Within r²SCAN, LiYb(CO3)2 (C2/c) is found to have a lithium electric field gradient (Vzz) of -0.158 ×10²¹ V/m², a (Vxx − Vyy)/Vzz at the Li site of 0.39, a magnitude of e²qQ/h at the Li site of 0.153 MHz, a highest nuclear quadrupole resonance frequency of lithium of 0.078 MHz, a carbon electric field gradient (Vzz) of 3.05 ×10²¹ V/m² and a (Vxx − Vyy)/Vzz at the C site of 0.07.